NiSeO$_{3}$·2H$_{2}$O [P2$_{1}$/c] (300 K) was studied in r²SCAN+U, where its lattice thermal conductivity κ$_{L}$ equals 3.0 W/m-K, its isotope-pure lattice thermal conductivity (LTC) equals 3.1 W/m-K, its lattice thermal conductivity of a polycrystal with 100 nm grains equals 2.4 W/m-K, its lattice thermal diffusivity equals 1.2 mm²/s and its isochoric heat capacity per unit volume equals 2.52 MJ/(m³ K). Within r²SCAN with HSE06 band edges, Ta2Si on Si(001), with segregated La (remark: this method failed its lab check) is found to have a φ$_{Bn}$ of 0.21 eV and a φ$_{Bp}$ of 0.91 eV. Pd$_{2}$CoF$_{9}$ [C2] was studied in PBEsol+U (remark: has imaginary modes; without LO-TO splitting), where its highest phonon wavenumber at q = 0 (without LO–TO splitting) equals 564 cm⁻¹. Within HSE06+SOC, holes in Sc3TlC [Pm-3m] is found to have a (PF/τ)_max (600 K, abs(S) ≥ 100 μV/K) of 18 ×10¹⁰ W/(m K² s). Ti$_{4}$N$_{3}$(11-20) surface [R-3m] (slab thickness = 4.5 Å) was studied in PBEsol, where its surface energy γ equals 2.84 J m⁻². The (010) surface of SrGa2Se4 [Cccm] (ending in half a plane of Sr over Se) was studied in r²SCAN+rVV10, where its surface energy γ equals 0.54 J m⁻². Within r²SCAN, Zn$_{2}$CdRb$_{3}$F$_{9}$ [P-3m1] is found to have an enthalpy of formation of -2.79 eV atom⁻¹. The (20-1) surface of La3NiPd [C2/m] (ending in La over La, La and Ni) was studied in r²SCAN, where its isotropic surface stress f (tensile positive) equals 0.6 N/m. Within r²SCAN+U, PuTl$_{3}$Rb$_{2}$O$_{6}$ [C2/m] is found to have an electron occupation of the 6d subshell per plutonium atom of 1.7, a Pu 6d-band center vs. VBM (occupied states) of -3.98 eV, an electron occupation of the 5f subshell per plutonium atom of 4.7, a Pu 5f-band center vs. VBM (occupied states) of -2.13 eV, an electron occupation of the 2p subshell per oxygen atom of 4.7 and an O 2p-band center vs. VBM (occupied states) of -2.31 eV. pyrochlore Cd$_{2}$Sb$_{2}$O$_{7}$ was studied in r²SCAN, where its enthalpy of formation equals -1.54 eV atom⁻¹. Ga$_{3}$Ru$_{2}$Ni(110) surface [Cmmm] (outermost layer half a plane of Ni, subsurface Ga) was studied in r²SCAN, where its isotropic surface stress f (tensile positive) equals 1.5 N/m. Within r²SCAN, AlLi$_{3}$Ba$_{2}$ [Cm] (fixed Ba$_{2}$Zn$_{3}$Al cell) (remark: doubtful: the average over energy may be far from the value at the Fermi level itself, and can even change the other way) is found to have an electronic DOS in a window of about ±0.2 eV centered on the Fermi energy of 0.561 states/eV per atom. P-421c Pd4S(100) on C2/c Rb2PaF7(11-1) was studied in r²SCAN+rVV10 with HSE06 band edges (remark: this method failed a lab check: a barrier's change between two metals on one substrate), where its φ$_{Bn}$ equals 0.560 eV and its φ$_{Bp}$ equals 5.37 eV. Within PBEsol, Bi5Ir2O12 [C2/m] (compare: mixture) is found to have a V$_{0}$ (PBEsol) of 14.35 Å^3/atom, a PBEsol formation energy of -1.113 eV atom⁻¹ and a maximum local magnetic moment (PBEsol) of 0.00 μ_B. Within PBEsol+DMFT, Ga$_{5}$Co$_{6}$Hf(010) surface [Cmmm] (slab thickness = 12.2 Å) is found to have a computed bandgap energy of 0.00 eV. Within r²SCAN, titanium interstitial migration in rock-salt MgO [Fm-3m] (4+ charge state) (remark: In r2SCAN another form that isn't compact lies up to 0.3 eV below the one that the barrier counts from) is found to have a migration barrier for 3D diffusion of 2.43 eV. Within r²SCAN, GaCu$_{2}$Rh$_{5}$B$_{2}$ [P4/mbm] is found to have a ħω_p of 4.24 eV, an rms Fermi velocity ⟨v_F²⟩^(1/2) of 4.13 ×10⁵ m/s, an electrical resistivity times electron MFP of 12.3 ×10⁻¹⁶ Ω m², a ħω_p,min of 2.90 eV, a largest principal plasma frequency of 6.08 eV and a ρλ along the most favorable axis of 6.21 ×10⁻¹⁶ Ω m². Within HSE06, Cs2SrI2Cl2 [I4/mmm] is found to have a computed bandgap energy of 5.26 eV. Within r²SCAN+rVV10, MoWSe$_{4}$ [P-3m1] (300 K) is found to have a median phonon group velocity (heat-carrying modes, κ$_{max}$ direction) of 2.4 km/s and a median lifetime of heat-carrying phonons along the direction of highest thermal conductivity of 44 ps. Within HSE06, MnBaSiSe$_{4}$ [P2$_{1}$/m] is found to have a computed bandgap energy of 2.35 eV. Rb2PmYSe4 [P2/m] was studied in r²SCAN+rVV10 shifted to the HSE06 gap, where its long-wavelength refractive index equals 2.27, its clamped-ion dielectric permittivity ε(∞) equals 5.14, its n at 589 nm equals 2.42, its double refraction at long wavelengths equals 0.111, its 589 nm birefringence equals 0.155 and its E$_{onset}$ (direct absorption, α = 1/μm) equals 3.30 eV. Within MS2, Pd$_{2}$TiCa [P4/mmm] (fixed CaTiNi$_{2}$ cell) (remark: doubtful) is found to have a Fermi-surface average of v$_{F}$ of 3.397 10⁵ m/s. Within r²SCAN, PuNiCaS$_{3}$ [Cmcm] is found to have a Ni atomic magnetic moment μ(Ni) of -0.69 μ_B and a Pu atomic magnetic moment μ(Pu) of 4.49 μ_B. The neutral hafnium vacancy (VHf) (site 2 of 2) in TiHf$_{2}$GeO$_{8}$ [P2] (36 atoms/cell) was studied in r²SCAN, where its maximum local spin moment equals 1.099 μ_B. Ag2InBS4 [I-4] was studied in r²SCAN+SOC, where its undoped electrical conductivity over relaxation time at 900 K equals 0.0011 ×10¹⁸ per Ω m s. Within MS2, Ir$_{3}$CoSb$_{4}$TeSe$_{3}$ [R3] is found to have a computed bandgap energy of 0.85 eV. Within r²SCAN+SOC, PdFeCaAs$_{2}$ [I-4m2] is found to have a magneto-crystalline anisotropy energy density K$_{MCA}$ of -0.62 MJ/m³ and a magneto-crystalline anisotropy energy E$_{MCA}$ of -0.36 meV per magnetic atom. PmCuOS [P4/nmm] was studied in r²SCAN, where its ⟨q$_{Bader}$⟩(Pm) equals 2.10 e, its ⟨q$_{Bader}$⟩(Cu) equals 0.43 e, its ⟨q$_{Bader}$⟩(O) equals -1.37 e and its ⟨q$_{Bader}$⟩(S) equals -1.16 e. MnRuSi2 [Pmma] was studied in r²SCAN, where its electric field gradient V$_{zz}$ at Mn equals 1.44 ×10²¹ V/m², its quadrupole asymmetry parameter for manganese equals 0.51, its abs(C$_{Q}$) for Mn equals 11.5 MHz, its highest nuclear quadrupole resonance frequency of manganese equals 3.31 MHz, its electric field gradient V$_{zz}$ at Ru equals -0.52 ×10²¹ V/m² and its quadrupole asymmetry parameter for ruthenium equals 0.36. Within PBEsol, Al5N2As3 [R3m] is found to have an electronic DOS in a window of about ±0.2 eV centered on the Fermi energy of 0.102 states/eV per atom. Within r²SCAN, PtSb$_{2}$ [Pnnm] is found to have an unscreened Drude plasma energy of 2.89 eV, a lowest unscreened intraband plasma energy over electric-field directions of 2.59 eV, a lowest plasmon energy of 17.40 eV, a total solar absorptance of an opaque surface of 48 %, a visible light transmittance of a 10 nm film of 14 % and a spectral width of the indefinite-permittivity range of 0.00 eV. Within LDA, CaSrGe [F-43m] is found to have an elastic constant C$_{44}$ of 15.25 GPa, a Poisson's ratio from the Hill-averaged bulk and shear moduli of 0.265, a polycrystalline P-wave velocity of 4.267 km/s, a transverse wave speed c$_{T}$ in a polycrystalline solid of 2.414 km/s and an elastic-constant Debye temperature T$_{D}$ of 251.9 K.